Simulation summary

Crystal  Symmetry  System  Method  Remark  Result
C10H9BrClNO2  P2_1  -  HSE06+D3  -  computed band gap 5.03 eV
Ga4S4TeSe  Imm2  -  PET-OMAD-S (machine-learned potential)  doubtful: the k-mesh, or the interpolation on it, may be too coarse  mean linear thermal expansion coefficient at 300 K 12.52 10⁻⁶/K; mean Grüneisen parameter at 300 K 0.673
BaIr2F12  P-1  -  r2SCAN+rVV10  -  bulk over shear modulus 1.75; longitudinal sound speed 2.85 km/s; transverse sound speed 1.62 km/s; mean sound speed 1.80 km/s; Debye temperature 225 K; minimum lattice thermal conductivity 0.60 W/(m K)
LaCu2O4  I4_1/a  neutral vacancy on the La sublattice (VLa), 28-atom cell  PBEsol+DMFT  -  largest lasting moment of a d shell in the paramagnet 0.148 μB; largest instantaneous moment of a d shell 0.835 μB
P42/mnm TiO2(110) on Ibam Ba2ZnSb2(110)  -  -  r2SCAN+rVV10  -  work of separation 0.85 J/m²; shortest distance across 2.56 Å; interface dipole 2.45 eV
FeMoSbO6  P4_2nm  -  r2SCAN+U  -  nearest neighbours (Mo–O) 1.92 Å; nearest neighbours (Sb–O) 1.96 Å; nearest neighbours (Fe–O) 2.03 Å
Pd3InSb8  R-3  121Sb Mössbauer effect  r2SCAN+rVV10  -  mean isomer shift against InSb -1.36 mm/s
BaCuO2Br  Cmcm  -  r²SCAN  -  gap slope with pressure 4.8 meV/GPa; computed gap slope with log volume -0.19 eV; computed least direct gap slope with log volume -0.25 eV; hydrostatic bulk modulus 38.4 GPa
Ca2PdAu  P2_1/m  (010) surface, 8.9 Å film  GGA-PBEsol  -  surface energy 0.91 J/m2
C12H10Cl3N2Sb  P-1  (001) surface, Cl termination above H2Cl  r2SCAN+rVV10  -  surface energy 0.12 J/m2
La3IrO7  Cmcm  -  r²SCAN  -  sizes of spin moments (with spin-orbit coupling, Ir) 0.73 μB
LiV2O5  Pmn2_1  -  r2SCAN+U  -  distance to the next valence band of its spin 0.00 eV
YZrAs  I4/mmm  -  r²SCAN  -  field gradient Vzz (As) 1.97 ×10²¹ V/m²; field gradient's asymmetry (As) 0.00; quadrupole coupling size (As) 14.8 MHz; highest NQR line (As) 7.39 MHz
Rb3Hg2ZnF9  P-3m1  -  r²SCAN  -  electrons per atom (filled shells, F 2p) 5.8; band centre from the valence band top (filled shells, F 2p) -2.82 eV
YSnF7  P21/c  at 600 K  r²SCAN  -  frequency below which heat is carried (50%) 43 cm-1; frequency below which heat is carried (90%) 197 cm-1
SrSbAsO6  P312  -  r²SCAN  -  strongest Raman line 702 cm-1; strongest Raman line percent of area 79; strongest Raman line efficiency 220 ×10⁻⁹ per cm per sr; total Raman efficiency 280 ×10⁻⁹ per cm per sr; mean electronic permittivity 3.26